First-principles data

r²SCAN+U run on LuNi0.75Co0.25O3 (space group Pnma), random alloy finished: mixing energy = 6.1 meV/atom, regular solution parameter Ω = 0.163 eV per shared site, spin magnetisation per atom = 0.15 μB/atom, crystal density = 9.14 g/cc, excess volume over the linear Vegard interpolation between end members = 0.4 %
r²SCAN+rVV10 run on NaK₃Rb₂Br₆ (space group No. 12) finished: calculated VBM–CBM gap = 4.8 eV
GGA-PBEsol run on γ-TiAl (space group P4/mmm), -1% uniaxial strain along [001] finished: V/N = 16 Å³/atom
r²SCAN run on La₃SrO₄Se₃ (space group No. 38) (remark: has imaginary modes) finished: min. phonon freq. (imag. as negative) = -152 cm^-1, highest lattice vibrational frequency = 551 cm^-1
r²SCAN+rVV10 run on LuIr₂(100)/perovskite CaSnO₃(100) junction finished: minimum distance across the interface d_min = 2.03 angstrom, interface dipole potential step ΔV = -1.05 eV
r²SCAN run on Pb₃InZr₅ (space group No. 193) finished: centroid of the Zr-projected phonon DOS = 146 cm^-1, centroid of the In-projected phonon DOS = 141 cm^-1, centroid of the Pb-projected phonon DOS = 94 cm^-1
r²SCAN+rVV10 run on FrK2Ag3Sb2 (space group R-3m), 121Sb Mössbauer spectrum finished: isomer shift at Sb nuclei (InSb standard) = 0.86 mm/s, quadrupole coupling eQV_zz at the Sb site = -2.76 mm/s, main component V_zz of the EFG tensor at Sb = 6.28 ×10²¹ V/m², asymmetry parameter of the electric field gradient at Sb = 0.00
HSE run on WMgNa₄O₆ (space group No. 12) finished: calculated VBM–CBM gap = 4.3 eV